Computed values

r²SCAN run on CuGe2 (space group C2/m) finished: conventional cell volume (Z = 4) = 198.5 Å³, volume per atom = 16.54 Å³
r2SCAN+rVV10 run on V2W2SSe7 (space group #156) finished: conventional cell volume = 242.8 Å³, number of formula units Z = 1, volume per atom = 20.24 Å³
HISS+SOC run on AuPt5 (space group #65) finished: conventional cell volume = 184.3 Å³, number of atoms in the cell = 12, volume per atom = 15.36 Å³
vdW-DF-C09 run on AsO2 (space group #53) (remark: doubtful: it relaxed to a cell whose proportions differ from the given one's by over 8%) finished: conventional cell volume = 166.5 Å³, number of atoms in the cell = 12
r²SCAN run on Li2Pt(OH)6 (space group P21/c) finished: conventional cell volume (30 atoms) = 243.0 Å³
GGA-PBEsol run on ZnP2 (space group #33) finished: conventional cell volume = 232.2 Å³, number of atoms in the cell = 12
r2SCAN+rVV10 run on Ta2AgS4 (space group #164) finished: conventional cell volume = 127.2 Å³, number of formula units Z = 1
MACE-MPA-0 (machine-learned potential) run on ZnHgBa2O4 (space group #3) finished: conventional cell volume = 463.2 Å³, number of atoms in the cell = 24
GGA-PBEsol run on GaZnNi (space group #38) finished: conventional cell volume (Z = 4) = 175.2 Å³
r2SCAN+U run on Cr2ClF5 (space group I41md) finished: conventional cell volume (32 atoms) = 570.2 Å³, volume per atom = 17.82 Å³
r2SCAN+rVV10 run on InNaCl2 (space group #166) finished: conventional cell volume (hexagonal axes, Z = 3) = 311.6 Å³
rigid-ion Morse (force field) run on TiO2 (space group #154) finished: conventional cell volume (9 atoms) = 172.7 Å³, volume per atom = 19.19 Å³
r²SCAN run on Ti8In (space group I4/mmm) finished: conventional cell volume = 318.8 Å³, number of atoms in the cell = 18
r2SCAN+rVV10 run on GaBa3As3 (space group #62) finished: conventional cell volume (28 atoms) = 892.4 Å³
HSE run on ZnSr2O3 (space group #44) finished: conventional cell volume (12 atoms) = 182.7 Å³
r²SCAN run on MgBaPF (space group #129) finished: conventional cell volume = 177.6 Å³, number of atoms in the cell = 8, volume per atom = 22.20 Å³